Within r²SCAN, the 193Ir Mössbauer spectrum of Ti5MoIr6 [Immm] is found to have a mean isomer shift δ with respect to metallic iridium of 1.20 mm/s.
Within r²SCAN, iridium-193 Mössbauer spectra of Ir₂Al₅ intermetallic [No. 194] is found to have a mean isomer shift δ with respect to metallic iridium of 0.50 mm/s.
Iridium-193 Mössbauer spectra of CaIr₂P (calcium iridium phosphide) [No. 141] was studied in r²SCAN, where its mean isomer shift δ with respect to metallic iridium equals 0.66 mm/s.
Within r²SCAN, iridium-193 Mössbauer spectra of Nd₂Ir₇ intermetallic [No. 166] is found to have a mean isomer shift δ with respect to metallic iridium of 0.87 mm/s.
The 193Ir Mössbauer spectrum of Ti5CrIr4 [P4/mmm] was studied in r²SCAN, where its mean isomer shift δ with respect to metallic iridium equals 1.39 mm/s.
Within r²SCAN, iridium-193 Mössbauer spectra of Ti₄TaIr₅ intermetallic [No. 123] is found to have a mean isomer shift δ with respect to metallic iridium of 1.23 mm/s.
Iridium-193 Mössbauer spectra of MgIr₇ intermetallic [No. 225] was studied in r²SCAN, where its mean isomer shift δ with respect to metallic iridium equals 0.21 mm/s.
Within r²SCAN, iridium-193 Mössbauer spectra of Y₂Ir₃Si₅ (yttrium iridium silicide) [No. 72] is found to have a mean isomer shift δ with respect to metallic iridium of 0.59 mm/s.